Simulation summary

formula; symmetry; theory; remark; K/G; longitudinal sound velocity [km/s]; transverse elastic wave velocity vt [km/s]; average sound velocity [km/s]; Debye temperature θD [K]; minimum phonon thermal conductivity [W/m-K]
cubic MgZrNiPt; F4̄3m, #216; r2SCAN; metallic, and in good metals electrons carry most of the heat; 3.01; 4.72; 2.26; 2.55; 299; 0.80
hexagonal Ti₆CuSb₂; P6̄2m, #189; r2SCAN; metallic, and in good metals electrons carry most of the heat; 1.85; 5.80; 3.25; 3.62; 414; 1.0
orthorhombic DyPd₂Si; Pnma, #62; r2SCAN; metallic, and in good metals electrons carry most of the heat; 2.64; 4.65; 2.34; 2.62; 301; 0.77
trigonal Y₃SbAs₂; P3̄m1, #164; r2SCAN+rVV10; metallic, and in good metals electrons carry most of the heat; 1.52; 5.03; 2.98; 3.30; 331; 0.70
SrGa2P2; P2/m; r2SCAN; -; 1.36; 5.45; 3.33; 3.67; 388; 0.85
rhombohedral Sc₄Ni₂RhZn; R3̄m, #166; r2SCAN; metallic, and in good metals electrons carry most of the heat; 2.27; 5.53; 2.91; 3.25; 380; 0.97
hexagonal barium germanate; P6̄2m, #189; r2SCAN; -; 2.17; 4.41; 2.36; 2.63; 299; 0.74
Ti2Pd3Cu2; C2/m; r2SCAN; metallic, and in good metals electrons carry most of the heat; 2.76; 5.34; 2.64; 2.96; 365; 1.0